DFT results

1. ZrRhGa (space group P63/mmc): r²SCAN worst-axis resistivity scaling figure of merit ρ0 × λ 15.0 ×10⁻¹⁶ Ω m²
2. tetragonal ScLaSi (space group P4/nmm, tetragonal): r²SCAN worst-axis resistivity scaling figure of merit ρ0 × λ 31.5 ×10⁻¹⁶ Ω m², current spin polarisation P 23 %
3. Zr4AlC3 (space group P63/mmc): r²SCAN worst-axis resistivity scaling figure of merit ρ0 × λ 90.2 ×10⁻¹⁶ Ω m²
4. orthorhombic NiMoAs (space group Pnma, orthorhombic): r²SCAN worst-axis resistivity scaling figure of merit ρ0 × λ 23.0 ×10⁻¹⁶ Ω m², current spin polarisation P -9 %
5. PaRuGa2 (space group P21/m): r²SCAN worst-axis resistivity scaling figure of merit ρ0 × λ 31.1 ×10⁻¹⁶ Ω m²
6. hexagonal metallic rhodium (space group P6_3/mmc, hexagonal): r²SCAN worst-axis resistivity scaling figure of merit ρ0 × λ 4.20 ×10⁻¹⁶ Ω m²
7. Mg2Au3Bi (space group P4/mmm): r²SCAN worst-axis resistivity scaling figure of merit ρ0 × λ 12.3 ×10⁻¹⁶ Ω m²
8. monoclinic SnCo (space group C2/m, monoclinic): r²SCAN worst-axis resistivity scaling figure of merit ρ0 × λ 42.5 ×10⁻¹⁶ Ω m²
9. Mg2Pd3Ga (space group Cmmm): r²SCAN worst-axis resistivity scaling figure of merit ρ0 × λ 9.97 ×10⁻¹⁶ Ω m²
10. orthorhombic Al5Si (space group Cmmm, orthorhombic): r²SCAN worst-axis resistivity scaling figure of merit ρ0 × λ 6.34 ×10⁻¹⁶ Ω m²
11. hexagonal Sn3Th5 (space group P6_3/mcm, hexagonal): r²SCAN worst-axis resistivity scaling figure of merit ρ0 × λ 34.6 ×10⁻¹⁶ Ω m²
12. CaCu5-type GdFe5 (space group P6/mmm): r²SCAN worst-axis resistivity scaling figure of merit ρ0 × λ 15.6 ×10⁻¹⁶ Ω m², current spin polarisation P 52 %